DFT results

Al17O21N3 in No. 1, N-on-Al antisite defect, site 1a at 0.74 0.37 0.51 by r²SCAN with HSE06 band edges (remark: further charges may be stable) → (2−/3−) CTL above the VBM 3.85 eV, (2−/3−) CTL below the CBM 2.02 eV, (3−/4−) CTL above the VBM 5.63 eV, (3−/4−) CTL below the CBM 0.24 eV
GeSb2S4 in No. 166 by PET-MAD-S 1.6 (machine-learned potential) (remark: doubtful: it includes the strain energy of another functional's geometry) → relative total energy (I-4m2 phase taken as zero) 86.36 meV/atom
LaCeSe3 in No. 62 by r²SCAN+rVV10 → formation energy from the elements -2.3 eV per atom
CaMgPd2In4 in Amm2 by r2SCAN → interband imaginary permittivity ε″ at 0.5 eV 57, interband imaginary permittivity ε″ at 0.75 eV 49, interband imaginary permittivity ε″ at 1 eV 35, interband imaginary permittivity ε″ at 1.25 eV 30, interband imaginary permittivity ε″ at 1.5 eV 26, interband imaginary permittivity ε″ at 2 eV 17
RbKF3 in No. 74 by r2SCAN → energy offset ΔE to the next same-spin valence band 0.12 eV, ΔE to VB top of opposite spin 0.00 eV
ScRh2Al in No. 225 by r2SCAN → B0 180 GPa
VMnNiGa in No. 216 by PBEsol → reflectance (589 nm) 59.45 %, real part of the complex refractive index at 193 nm 1.404, k (193 nm) 1.896
W2Mo3 in No. 69 by LDA → density of states N(E) averaged over approximately EF ± 0.4 eV 0.580 states/eV per atom